| Compound | Symmetry | Case | Method | Remark | Result |
|---|---|---|---|---|---|
| strontium nitride iodide (Sr2NI) | No. 166 | electron transport | HSE06 + spin-orbit coupling | - | thermoelectric power (TEP) at 300 K with doping of 1e+18 per cubic centimetre -521 μV K⁻¹; thermoelectric power (TEP) at 300 K with doping of 1e+19 per cubic centimetre -325 μV K⁻¹; thermoelectric power (TEP) at 300 K with doping of 1e+20 per cubic centimetre -145 μV K⁻¹; thermoelectric power (TEP) at 300 K with doping of 1e+21 per cubic centimetre -39 μV K⁻¹ |
| Cs2HgTe | Fm-3m | - | r2SCAN+rVV10 | - | calculated band gap Eg 2.1 eV |
| CeNi9Si4 | I4/mcm | - | r²SCAN | - | ρλ product along the least favorable axis 23.5 ×10⁻¹⁶ Ω m² |
| scheelite-type YVO4 | I41/a | Pt substituting for V, 1 in 4 | DD-r2SCANH | - | calculated energy of the lowest unoccupied state relative to the highest occupied state 1.887 eV; net magnetic moment of the simulation cell (spin only) 1 μ_B; maximum spin magnetic moment on a single atom 0.431 μ_B |
| Pt2AuZn4(110) slab | No. 65 | outermost layer Zn, subsurface Pt | r²SCAN | - | work function φ 4.7 eV |
| Ir3Ge7 | No. 229 | - | r²SCAN | - | mean linear thermal expansivity at 100 K 6.0 ppm/°C; mean linear thermal expansivity at 200 K 8.7 ppm/°C; mean linear thermal expansivity at 300 K 9.4 ppm/°C; mean linear thermal expansivity at 400 K 9.7 ppm/°C; mean linear thermal expansivity at 500 K 9.9 ppm/°C; mean linear thermal expansivity at 700 K 10.1 ppm/°C |
| Pt3Fe4 | No. 146 | - | PET-OMat-S (machine-learned potential) | - | bulk modulus K 167 GPa |
| zinc gallate (ZnGa2O4) | No. 74 | point defect N_O, site multiplicity 8, Wyckoff letter i, coordinates 0.24, 0.25, 1.0 | r2SCAN with HSE06 band edges | - | acceptor level (0/-1) above Ev 1.81 eV; acceptor level (0/-1) below Ec 1.55 eV |
| Zr2Fe2Ni5 | C2/m | (11-1) surface | r²SCAN | - | surface energy 2.3 J m⁻² |
| KTiCl3 | No. 194 | - | GGA-PBEsol | - | ΔEf -1.7 eV/atom |
| Fe3RhSi4 | R3 | - | GGA-PBEsol | - | atomic volume 11 Å³ per atom |
| ZnH2C4O4 | No. 15 | - | HSE | - | calculated Eg^dir 4.72 eV; calculated band gap with SOC 4.69 eV |
| CuP4 | No. 14 | - | r²SCAN | - | wavelength of the reflectance dip 720 nm; reflectivity at the dip 30 % |
| LiRhH3 | No. 221 | - | r²SCAN | - | abs. cross section per particle volume (small sphere in water, 400–700 nm) 43 μm²/μm³; abs. cross section per particle volume (small sphere in water, 700–1350 nm) 7.0 μm²/μm³ |
| Ta3Nb4V | No. 123 | - | r²SCAN | - | plasma frequency 5.79 eV; Fermi velocity vF (rms) 4.21 ×10⁵ m/s; product of electrical resistivity ρ and carrier mean free path λ 6.61 ×10⁻¹⁶ Ω m²; plasma frequency along the direction where it is lowest 4.85 eV; maximum plasma frequency 6.21 eV; figure of merit ρλ along the optimal transport axis 5.63 ×10⁻¹⁶ Ω m² |
| Co5Ge | No. 67 | - | r²SCAN | - | mass per unit volume 8.97 g/cc; cohesive energy per atom 4.56 eV/atom; total DOS at the Fermi energy 0.75 per eV per atom |
| La2FeIr4Si3 | P-4m2 | - | r²SCAN | not the ground state | atomic volume 18 Å³ per atom |
| CaBi4Ti4O15 | Cmc21 | - | r2SCAN + spin-orbit coupling | - | energy separation of the spin-split valence bands 10 meV; conduction band spin-splitting energy 47 meV; coefficient α of the linear-in-k spin splitting in the conduction band 0.51 eV Å |
| Sc3ZrIr | No. 12 | - | r²SCAN | - | magnetic moment per atom 0.1 μB per atom |
| ordered Cd0.2Mg0.8S0.4Se0.6 | No. 44 | - | r²SCAN | - | lowest optical phonon frequency at Γ (imaginary shown as negative) 43.90 1/cm |
| Hf2Mo3Cr | R-3m | - | r²SCAN | - | shear modulus 63.0 GPa; tensile modulus 170 GPa; Poisson's ratio 0.35; mass per unit volume 11.2 g/cc; hydrostatic bulk modulus 178 GPa; universal anisotropy index (5G_V/GR + KV/KR − 6) 0.16 |
| perovskite sodium nickel fluoride | - | - | r2SCAN+U | - | electron density-of-states effective mass 9.8 m_e; NC (300 K) 7.7e+20 per cm³; energy of the next same-spin conduction band above the lowest conduction band 0.00 eV; effective mass (holes) 6.4 m_e; effective hole mass for density of states calculations 7.1 m_e; effective density of states at the valence band edge at 300 K 4.8e+20 per cm³ |
| Mg3TiCo2 | No. 227 | - | r²SCAN | - | number of 3d electrons per titanium atom in filled states 3.2; normalized first moment of the occupied Ti 3d projected density of states about EF -1.72 eV; number of 3d electrons per cobalt atom in filled states 8.0; normalized first moment of the occupied Co 3d projected density of states about EF -1.79 eV |
| Sc3Ni2Ga | No. 123 | - | r²SCAN | - | number of 3d electrons per scandium atom in filled states 1.9; normalized first moment of the occupied Sc 3d projected density of states about EF -2.10 eV; number of 3d electrons per nickel atom in filled states 8.9; normalized first moment of the occupied Ni 3d projected density of states about EF -2.09 eV; number of 4s electrons per gallium atom in filled states 1.2; normalized first moment of the occupied Ga 4s projected density of states about EF -6.54 eV |
| Ba3ScTe5 | No. 193 | - | r2SCAN+rVV10 | - | ΔEf -1.8 eV/atom |
| Fe2RhIr | No. 123 | - | r²SCAN | - | magnitude of the spin contribution to the iron magnetic moment in the presence of SOC 3.38 μ_B |
| PdS6Br2 | P-1 | - | r2SCAN+rVV10 | - | VB1–VB2 splitting 0.08 eV |
| Cs2TcBr2Cl4 | No. 12 | - | HSE | - | calculated band gap Eg 3.1 eV |
| LaAgAu2Al2 | No. 164 | - | r²SCAN | - | unscreened intraband plasma energy 5.13 eV; lowest unscreened intraband plasma energy over electric-field directions 3.18 eV; energy of the lowest plasmon mode 11.85 eV; plasmonic figure of merit −ε′/ε″ at 633 nm 0.30; fraction of incident sunlight absorbed by an opaque specimen 37 %; light transmittance τv of a 10 nm layer 31 % |
| Na2TlPuCl8 | P2/m | - | HSE | - | calculated Eg^dir 1.97 eV |
| thallium(I) triiodide (TlI3) | No. 62 | - | r2SCAN+rVV10 | - | ∂Eg/∂p -156 meV/GPa; calculated dE_g/d ln V 2.50 eV; calculated volume deformation potential of the minimum direct band gap 2.11 eV; hydrostatic bulk modulus 16.0 GPa |
| InRuO4 | No. 18 | - | r²SCAN | - | atomic volume 12 Å³ per atom |